r²SCAN + SOC gives CdI2-type SiS2 [P-3m1] a 900 K conductivity-to-relaxation-time ratio (undoped) of 0.0011 ×10¹⁸ per Ω m s.